{"compound": "GaTe (gallium telluride)", "space_group": "Fmm2", "method": "vdW-DF-C09", "conventional cell volume (16 atoms) [Å³]": 486.5}